{"compound": "Fr₂Cl₁₃ (francium chloride)", "space_group": "P1̄", "method": "r2SCAN+rVV10", "plasma frequency [eV]": 2.80, "rms Fermi velocity [×10⁵ m/s]": 10.8, "resistivity times mean free path [×10⁻¹⁶ Ω m²]": 67.1, "lowest plasma frequency [eV]": 0.01, "highest plasma frequency [eV]": 4.85, "resistivity times mean free path along best axis [×10⁻¹⁶ Ω m²]": 22.4}
{"compound": "Mg2ZrFe9", "space_group": "R-3m", "method": "r²SCAN", "plasma frequency [eV]": 3.64, "rms Fermi velocity [×10⁵ m/s]": 3.33, "resistivity times mean free path [×10⁻¹⁶ Ω m²]": 16.2, "lowest plasma frequency [eV]": 3.42, "highest plasma frequency [eV]": 3.74, "resistivity times mean free path along best axis [×10⁻¹⁶ Ω m²]": 15.7}
{"compound": "YMgCu₂Si₂ (yttrium magnesium copper silicide)", "space_group": "P3̄m1", "method": "r²SCAN", "plasma frequency [eV]": 5.01, "rms Fermi velocity [×10⁵ m/s]": 6.75, "resistivity times mean free path [×10⁻¹⁶ Ω m²]": 14.2, "lowest plasma frequency [eV]": 4.79, "highest plasma frequency [eV]": 5.41, "resistivity times mean free path along best axis [×10⁻¹⁶ Ω m²]": 12.3}
{"compound": "Mn3O5F", "space_group": "C2/m", "method": "r2SCAN+U", "plasma frequency [eV]": 1.60, "rms Fermi velocity [×10⁵ m/s]": 2.55, "resistivity times mean free path [×10⁻¹⁶ Ω m²]": 52.7, "lowest plasma frequency [eV]": 1.10, "highest plasma frequency [eV]": 2.07, "resistivity times mean free path along best axis [×10⁻¹⁶ Ω m²]": 32.2}
{"compound": "Sc5As2", "space_group": "C2/c", "method": "r²SCAN", "plasma frequency [eV]": 1.50, "rms Fermi velocity [×10⁵ m/s]": 1.48, "resistivity times mean free path [×10⁻¹⁶ Ω m²]": 35.3, "lowest plasma frequency [eV]": 1.32, "highest plasma frequency [eV]": 1.75, "resistivity times mean free path along best axis [×10⁻¹⁶ Ω m²]": 26.7}
{"compound": "Ba2AuSi3", "space_group": "Fddd", "method": "r²SCAN", "plasma frequency [eV]": 0.73, "rms Fermi velocity [×10⁵ m/s]": 1.94, "resistivity times mean free path [×10⁻¹⁶ Ω m²]": 199, "lowest plasma frequency [eV]": 0.63, "highest plasma frequency [eV]": 0.79, "resistivity times mean free path along best axis [×10⁻¹⁶ Ω m²]": 169}
{"compound": "intermetallic ScZr₂Ru₂", "space_group": "Cmcm", "method": "r²SCAN", "plasma frequency [eV]": 3.78, "rms Fermi velocity [×10⁵ m/s]": 4.91, "resistivity times mean free path [×10⁻¹⁶ Ω m²]": 17.8, "lowest plasma frequency [eV]": 2.43, "highest plasma frequency [eV]": 4.37, "resistivity times mean free path along best axis [×10⁻¹⁶ Ω m²]": 12.8}
{"compound": "intermetallic Zn₅Ga₈Al", "space_group": "I4̄", "method": "r²SCAN", "plasma frequency [eV]": 5.14, "rms Fermi velocity [×10⁵ m/s]": 8.02, "resistivity times mean free path [×10⁻¹⁶ Ω m²]": 16.1, "lowest plasma frequency [eV]": 4.99, "highest plasma frequency [eV]": 5.43, "resistivity times mean free path along best axis [×10⁻¹⁶ Ω m²]": 15.0}
{"compound": "FePt5P", "space_group": "P4/mmm", "method": "r²SCAN", "plasma frequency [eV]": 2.14, "rms Fermi velocity [×10⁵ m/s]": 3.11, "resistivity times mean free path [×10⁻¹⁶ Ω m²]": 39.8, "lowest plasma frequency [eV]": 2.07, "highest plasma frequency [eV]": 2.28, "resistivity times mean free path along best axis [×10⁻¹⁶ Ω m²]": 38.7}
{"compound": "ordered Hf₀.₅Zr₀.₅Ag₃", "space_group": "Pmm2", "method": "r²SCAN", "plasma frequency [eV]": 3.84, "rms Fermi velocity [×10⁵ m/s]": 4.21, "resistivity times mean free path [×10⁻¹⁶ Ω m²]": 14.8, "lowest plasma frequency [eV]": 3.28, "highest plasma frequency [eV]": 4.73, "resistivity times mean free path along best axis [×10⁻¹⁶ Ω m²]": 9.71}
{"compound": "intermetallic Ca₂Au₃", "space_group": "Immm", "method": "r²SCAN", "plasma frequency [eV]": 5.10, "rms Fermi velocity [×10⁵ m/s]": 7.72, "resistivity times mean free path [×10⁻¹⁶ Ω m²]": 15.7, "lowest plasma frequency [eV]": 4.58, "highest plasma frequency [eV]": 5.94, "resistivity times mean free path along best axis [×10⁻¹⁶ Ω m²]": 12.0}
{"compound": "intermetallic SrAu₄In₆", "space_group": "I4̄2m", "method": "r²SCAN", "plasma frequency [eV]": 4.26, "rms Fermi velocity [×10⁵ m/s]": 6.75, "resistivity times mean free path [×10⁻¹⁶ Ω m²]": 20.3, "lowest plasma frequency [eV]": 3.51, "highest plasma frequency [eV]": 4.58, "resistivity times mean free path along best axis [×10⁻¹⁶ Ω m²]": 18.1}
{"compound": "intermetallic YRh₂In₂", "space_group": "P2₁/m", "method": "r²SCAN", "plasma frequency [eV]": 3.53, "rms Fermi velocity [×10⁵ m/s]": 4.21, "resistivity times mean free path [×10⁻¹⁶ Ω m²]": 17.9, "lowest plasma frequency [eV]": 2.69, "highest plasma frequency [eV]": 3.92, "resistivity times mean free path along best axis [×10⁻¹⁶ Ω m²]": 14.4}
{"compound": "SrAg₃Mn₄O₁₂ (strontium silver manganese oxide)", "space_group": "Im3̄", "method": "r2SCAN+U", "plasma frequency [eV]": 2.90, "rms Fermi velocity [×10⁵ m/s]": 4.23, "resistivity times mean free path [×10⁻¹⁶ Ω m²]": 27.1, "spin polarisation of current [%]": 91}
{"compound": "intermetallic Li₃Au₄Al", "space_group": "I4/mmm", "method": "r²SCAN", "plasma frequency [eV]": 7.68, "rms Fermi velocity [×10⁵ m/s]": 11.5, "resistivity times mean free path [×10⁻¹⁶ Ω m²]": 9.91, "lowest plasma frequency [eV]": 7.63, "highest plasma frequency [eV]": 7.70, "resistivity times mean free path along best axis [×10⁻¹⁶ Ω m²]": 9.67}
{"compound": "TaBSe", "space_group": "R3̄m", "method": "r2SCAN+rVV10", "plasma frequency [eV]": 2.90, "rms Fermi velocity [×10⁵ m/s]": 5.36, "resistivity times mean free path [×10⁻¹⁶ Ω m²]": 34.7, "lowest plasma frequency [eV]": 0.59, "highest plasma frequency [eV]": 3.53, "resistivity times mean free path along best axis [×10⁻¹⁶ Ω m²]": 23.6}
{"compound": "intermetallic TiAu₂Zn₃", "space_group": "C2/m", "method": "r²SCAN", "plasma frequency [eV]": 3.25, "rms Fermi velocity [×10⁵ m/s]": 4.36, "resistivity times mean free path [×10⁻¹⁶ Ω m²]": 21.7, "lowest plasma frequency [eV]": 1.91, "highest plasma frequency [eV]": 4.46, "resistivity times mean free path along best axis [×10⁻¹⁶ Ω m²]": 11.6}
{"compound": "BaMgPt2In", "space_group": "I-4m2", "method": "r²SCAN", "plasma frequency [eV]": 4.69, "rms Fermi velocity [×10⁵ m/s]": 6.58, "resistivity times mean free path [×10⁻¹⁶ Ω m²]": 15.4, "lowest plasma frequency [eV]": 4.61, "highest plasma frequency [eV]": 4.74, "resistivity times mean free path along best axis [×10⁻¹⁶ Ω m²]": 14.4}
{"compound": "intermetallic Sr₂AgAl₃", "space_group": "Cm", "method": "r²SCAN", "plasma frequency [eV]": 3.48, "rms Fermi velocity [×10⁵ m/s]": 4.26, "resistivity times mean free path [×10⁻¹⁶ Ω m²]": 20.0, "lowest plasma frequency [eV]": 2.52, "highest plasma frequency [eV]": 4.24, "resistivity times mean free path along best axis [×10⁻¹⁶ Ω m²]": 13.9}
{"compound": "Sc4Ni2Sn5", "space_group": "P2/m", "method": "r²SCAN", "plasma frequency [eV]": 4.00, "rms Fermi velocity [×10⁵ m/s]": 4.99, "resistivity times mean free path [×10⁻¹⁶ Ω m²]": 16.3, "lowest plasma frequency [eV]": 3.26, "highest plasma frequency [eV]": 5.12, "resistivity times mean free path along best axis [×10⁻¹⁶ Ω m²]": 10.2}
{"compound": "intermetallic Nb₁₁Ru", "space_group": "Immm", "method": "r²SCAN", "plasma frequency [eV]": 6.29, "rms Fermi velocity [×10⁵ m/s]": 5.05, "resistivity times mean free path [×10⁻¹⁶ Ω m²]": 6.73, "lowest plasma frequency [eV]": 5.58, "highest plasma frequency [eV]": 7.22, "resistivity times mean free path along best axis [×10⁻¹⁶ Ω m²]": 5.36}
{"compound": "intermetallic HfNiAu", "space_group": "I4mm", "method": "r²SCAN", "plasma frequency [eV]": 4.40, "rms Fermi velocity [×10⁵ m/s]": 5.91, "resistivity times mean free path [×10⁻¹⁶ Ω m²]": 15.5, "lowest plasma frequency [eV]": 3.65, "highest plasma frequency [eV]": 4.73, "resistivity times mean free path along best axis [×10⁻¹⁶ Ω m²]": 14.0}
{"compound": "ScZrNi2Sb2", "space_group": "I-42d", "method": "r²SCAN", "plasma frequency [eV]": 3.46, "rms Fermi velocity [×10⁵ m/s]": 4.59, "resistivity times mean free path [×10⁻¹⁶ Ω m²]": 19.2, "lowest plasma frequency [eV]": 3.27, "highest plasma frequency [eV]": 3.55, "resistivity times mean free path along best axis [×10⁻¹⁶ Ω m²]": 18.6}
{"compound": "intermetallic CaYGa₂", "space_group": "P4/mmm", "method": "r²SCAN", "plasma frequency [eV]": 4.99, "rms Fermi velocity [×10⁵ m/s]": 6.83, "resistivity times mean free path [×10⁻¹⁶ Ω m²]": 15.1, "lowest plasma frequency [eV]": 4.79, "highest plasma frequency [eV]": 5.36, "resistivity times mean free path along best axis [×10⁻¹⁶ Ω m²]": 12.6}
{"compound": "Y3AsTe2", "space_group": "P-3m1", "method": "r2SCAN+rVV10", "plasma frequency [eV]": 4.28, "rms Fermi velocity [×10⁵ m/s]": 6.56, "resistivity times mean free path [×10⁻¹⁶ Ω m²]": 18.6, "lowest plasma frequency [eV]": 4.26, "highest plasma frequency [eV]": 4.29, "resistivity times mean free path along best axis [×10⁻¹⁶ Ω m²]": 18.2}
{"compound": "Ca₂CuGe₆ (calcium copper germanide)", "space_group": "Amm2", "method": "r²SCAN", "plasma frequency [eV]": 5.07, "rms Fermi velocity [×10⁵ m/s]": 7.99, "resistivity times mean free path [×10⁻¹⁶ Ω m²]": 16.9, "lowest plasma frequency [eV]": 1.56, "highest plasma frequency [eV]": 6.29, "resistivity times mean free path along best axis [×10⁻¹⁶ Ω m²]": 11.0}
{"compound": "K3Mn4F12", "space_group": "Im-3m", "method": "r2SCAN+U", "plasma frequency [eV]": 1.82, "rms Fermi velocity [×10⁵ m/s]": 3.47, "resistivity times mean free path [×10⁻¹⁶ Ω m²]": 52.0, "spin polarisation of current [%]": 100}
{"compound": "V2NiGa", "space_group": "Immm", "method": "r²SCAN", "plasma frequency [eV]": 3.78, "rms Fermi velocity [×10⁵ m/s]": 3.29, "resistivity times mean free path [×10⁻¹⁶ Ω m²]": 12.6, "lowest plasma frequency [eV]": 2.47, "highest plasma frequency [eV]": 4.69, "resistivity times mean free path along best axis [×10⁻¹⁶ Ω m²]": 8.17}
{"compound": "Sc4CoRu2Sn", "space_group": "R-3m", "method": "r²SCAN", "plasma frequency [eV]": 2.12, "rms Fermi velocity [×10⁵ m/s]": 3.32, "resistivity times mean free path [×10⁻¹⁶ Ω m²]": 41.0, "lowest plasma frequency [eV]": 0.86, "highest plasma frequency [eV]": 2.52, "resistivity times mean free path along best axis [×10⁻¹⁶ Ω m²]": 29.8}
{"compound": "Zr₂As (zirconium arsenide)", "space_group": "Pnma", "method": "r²SCAN", "plasma frequency [eV]": 2.54, "rms Fermi velocity [×10⁵ m/s]": 2.58, "resistivity times mean free path [×10⁻¹⁶ Ω m²]": 21.1, "lowest plasma frequency [eV]": 2.17, "highest plasma frequency [eV]": 3.04, "resistivity times mean free path along best axis [×10⁻¹⁶ Ω m²]": 15.2}
{"compound": "Y3Ru2Hg", "space_group": "P4/mmm", "method": "r²SCAN", "plasma frequency [eV]": 5.14, "rms Fermi velocity [×10⁵ m/s]": 6.08, "resistivity times mean free path [×10⁻¹⁶ Ω m²]": 12.1, "lowest plasma frequency [eV]": 5.14, "highest plasma frequency [eV]": 5.15, "resistivity times mean free path along best axis [×10⁻¹⁶ Ω m²]": 11.8}
{"compound": "TiTaRh2", "space_group": "P4/mmm", "method": "r²SCAN", "plasma frequency [eV]": 5.48, "rms Fermi velocity [×10⁵ m/s]": 4.67, "resistivity times mean free path [×10⁻¹⁶ Ω m²]": 8.49, "lowest plasma frequency [eV]": 4.93, "highest plasma frequency [eV]": 6.44, "resistivity times mean free path along best axis [×10⁻¹⁶ Ω m²]": 6.34}